{"compound": "Cs2Mg2Br3I3", "space_group": "P-6m2, no. 187", "method": "RPBE", "conventional cell volume [Å³]": 448.2, "number of formula units Z": 1}
{"compound": "TlMg5Cd2AlSe8", "space_group": "P2_1/m, no. 11", "method": "r2SCAN meta-GGA", "conventional cell volume [Å³]": 923.1, "number of atoms in the cell": 34}
{"compound": "Ag3Ga2P3", "space_group": "P1, no. 1", "method": "r²SCAN+rVV10", "conventional cell volume [Å³]": 1523, "number of formula units Z": 10}
{"compound": "Tl2NiCoCl6", "space_group": "P4/mmm, no. 123", "method": "r²SCAN+U", "conventional cell volume (Z = 1) [Å³]": 231.1}
{"compound": "Ca3RhIn3Ge2", "space_group": "P-62m, no. 189", "method": "r2SCAN meta-GGA", "conventional cell volume (Z = 1) [Å³]": 204.8}
{"compound": "Li2AgGaSiS5", "space_group": "P2_1, no. 4", "method": "HSE06 hybrid DFT", "conventional cell volume [Å³]": 408.2, "number of atoms in the cell": 20}
{"compound": "LaHf3N4", "space_group": "P6_3/mmc, no. 194", "method": "r2SCAN meta-GGA", "conventional cell volume [Å³]": 206.4, "number of formula units Z": 2}
{"compound": "zirconium titanate", "space_group": "Pmn2_1, no. 31", "method": "SevenNet-0 (machine-learned potential)", "conventional cell volume (12 atoms) [Å³]": 159.7, "volume per atom [Å³]": 13.31}
{"compound": "InGaN2", "space_group": "R-3m, no. 166", "method": "MACE-MPA-0 (machine-learned potential)", "conventional cell volume (hexagonal axes) [Å³]": 135.6, "number of formula units Z": 3}
{"compound": "C10H8N2O2Te", "space_group": "P-1, no. 2", "method": "SevenNet-l3i5+D3(BJ) (machine-learned potential)", "remark": "doubtful: it relaxed to a cell whose proportions differ from the given one's by over 8%", "conventional cell volume [Å³]": 484.6, "number of atoms in the cell": 46, "volume per atom [Å³]": 10.53}
{"compound": "CaAu2In", "space_group": "I4/mmm", "method": "r²SCAN+D3(BJ)-ATM", "conventional cell volume (Z = 2) [Å³]": 167.7}
{"compound": "ruthenium monosilicide", "space_group": "P6_3/mmc, no. 194", "method": "r2SCAN meta-GGA", "conventional cell volume (Z = 2) [Å³]": 56.55}
{"compound": "Ta3W2Mo", "space_group": "P4/mmm, no. 123", "method": "SG4", "conventional cell volume (Z = 1) [Å³]": 99.12}
{"compound": "silver thioarsenate", "space_group": "Pmn2_1, no. 31", "method": "r2SCAN meta-GGA", "conventional cell volume [Å³]": 361.3, "number of atoms in the cell": 16, "volume per atom [Å³]": 22.58}
{"compound": "Ni3AuIn4", "space_group": "Im-3m, no. 229", "method": "DFT-LDA", "conventional cell volume (16 atoms) [Å³]": 250.9, "volume per atom [Å³]": 15.68}
{"compound": "Sc3Pd2Au", "space_group": "P4/mmm", "method": "r²SCAN+rVV10", "conventional cell volume [Å³]": 109.0, "number of atoms in the cell": 6, "volume per atom [Å³]": 18.17}
{"compound": "Zr4CN3", "space_group": "Cmmm, no. 65", "method": "r2SCAN meta-GGA", "conventional cell volume [Å³]": 197.1, "number of formula units Z": 2}
{"compound": "Rb2CaSnTe4", "space_group": "I-42m, no. 121", "method": "PET-OMAD-S+D3(BJ) (machine-learned potential)", "conventional cell volume [Å³]": 531.7, "number of atoms in the cell": 16, "volume per atom [Å³]": 33.23}
{"compound": "LiOH·H2O", "space_group": "C2/m, no. 12", "method": "optB86b-vdW", "conventional cell volume [Å³]": 220.6, "number of formula units Z": 4}
{"compound": "TiAl2", "space_group": "Cmmm", "method": "r²SCAN+rVV10", "conventional cell volume (Z = 4) [Å³]": 187.7}
{"compound": "SrSiO3", "space_group": "Pm-3m", "method": "AFQMC", "conventional cell volume (5 atoms) [Å³]": 48.77, "volume per atom [Å³]": 9.755}
{"compound": "CsRb2LuF6", "space_group": "P21/c", "method": "r2SCAN meta-GGA", "conventional cell volume [Å³]": 832.0, "number of atoms in the cell": 40}
{"compound": "KInS2", "space_group": "R-3m", "method": "WC", "conventional cell volume (hexagonal axes, Z = 3) [Å³]": 287.2}
{"compound": "IrCoAl2", "space_group": "Fm-3m, no. 225", "method": "PET-OMat-S (machine-learned potential)", "conventional cell volume [Å³]": 204.3, "number of formula units Z": 4, "volume per atom [Å³]": 12.77}